DFT results

At the MACE-MPA-0 (machine-learned potential) level, ordered Ge<sub>0.5</sub>Si<sub>0.5</sub>O<sub>2</sub> (space group Pmmm) shows a volume of the conventional unit cell of 106.5 Å³ and a number of atoms in the cell of 12.
At the r2SCAN level, Nb<sub>2</sub>MoO<sub>8</sub> (space group C2/m) shows a volume of the conventional unit cell of 304.0 Å³, a number of formula units Z of 2 and a volume per atom of 13.82 Å³.
At the HSE06 level, Pd<sub>10</sub>ZnIn (space group C2/m) shows a volume of the conventional unit cell (Z = 2) of 364.5 Å³.
At the PBEsol level, Ti<sub>2</sub>FeCoSb<sub>2</sub> (space group I-42d) shows a volume of the conventional unit cell (Z = 4) of 399.1 Å³.
At the PET-OMAD-S (machine-learned potential) level, W<sub>5</sub>NbAl<sub>2</sub> (space group P-4m2) shows a volume of the conventional unit cell of 123.8 Å³ and a number of formula units Z of 1.
At the MACE-MPA-0 (machine-learned potential) level, Ga<sub>2</sub>Al<sub>3</sub>BN<sub>6</sub> (space group P3m1) shows a volume of the conventional unit cell (Z = 1) of 122.9 Å³.
According to PBEsol, Pd<sub>5</sub>Al (space group C2/m) has a volume of the conventional unit cell of 172.2 Å³ and a number of formula units Z of 2.
At the PET-MAD-S 1.6 (machine-learned potential) level, SrPdAu4 (space group P-6m2) shows a volume of the conventional unit cell of 125.3 Å³ and a number of formula units Z of 1.
At the PBEsol level, Ir<sub>2</sub>CuZn (space group P4mm) (remark: doubtful: it relaxed to a cell whose proportions differ from the given one's by over 8%) shows a volume of the conventional unit cell of 53.10 Å³ and a number of formula units Z of 1.
At the r2SCAN level, CaTcSiO<sub>5</sub> (space group C2/c) shows a volume of the conventional unit cell (32 atoms) of 379.5 Å³ and a volume per atom of 11.86 Å³.
According to r²SCAN+D3(BJ), TiReSn<sub>2</sub>S<sub>8</sub> (space group C2/m) has a volume of the conventional unit cell (Z = 2) of 517.2 Å³.
At the PBEsol level, CdSnSbBi (space group R3m) shows a volume of the conventional unit cell (hexagonal axes, 12 atoms) of 427.6 Å³.
According to PBEsol, CoPdP (space group P4/nmm) has a volume of the conventional unit cell of 72.97 Å³ and a number of atoms in the cell of 6.
According to r²SCAN+rVV10, C15H12FN3O2 (space group P-1) has a volume of the conventional unit cell of 638.2 Å³ and a number of atoms in the cell of 66.
According to SCAN, mixed-valence perovskite CsAuI<sub>3</sub> has a volume of the conventional unit cell of 834.4 Å³ and a number of formula units Z of 4.
At the r2SCAN level, CrRu<sub>2</sub>Pb (space group R-3m) shows a volume of the conventional unit cell (hexagonal axes, Z = 3) of 186.6 Å³.
At the PBEsol level, Sn<sub>2</sub>Al<sub>5</sub> (space group I4/mmm) shows a volume of the conventional unit cell (Z = 2) of 272.9 Å³.
At the PET-MAD-S 1.6 (machine-learned potential) level, InAl<sub>3</sub>PAs<sub>3</sub> (space group P3m1) shows a volume of the conventional unit cell of 188.9 Å³ and a number of atoms in the cell of 8.
At the r²SCAN+rVV10 level, C<sub>8</sub>H<sub>4</sub>Cl<sub>2</sub>CuN<sub>2</sub>S<sub>4</sub> (space group C2/m) shows a volume of the conventional unit cell (84 atoms) of 1172 Å³.
At the r²SCAN+D3 level, Y<sub>5</sub>Sn<sub>3</sub> (space group P6<sub>3</sub>/mcm) shows a volume of the conventional unit cell of 450.9 Å³, a number of formula units Z of 2 and a volume per atom of 28.18 Å³.
At the r2SCAN level, BaHf<sub>12</sub>S<sub>8</sub> (space group P2<sub>1</sub>/m) shows a volume of the conventional unit cell of 895.9 Å³, a number of atoms in the cell of 42 and a volume per atom of 21.33 Å³.
At the SevenNet-l3i5 (machine-learned potential) level, Hf<sub>3</sub>Ru<sub>2</sub>Ir (space group P4/mmm) shows a volume of the conventional unit cell of 103.8 Å³ and a number of formula units Z of 1.
At the r2SCAN level, YRhTiO<sub>5</sub> (space group Pbam) shows a volume of the conventional unit cell of 360.3 Å³, a number of formula units Z of 4 and a volume per atom of 11.26 Å³.
At the r²SCAN+rVV10 level, LiInGeTe<sub>4</sub> (space group Pc) shows a volume of the conventional unit cell (14 atoms) of 453.7 Å³.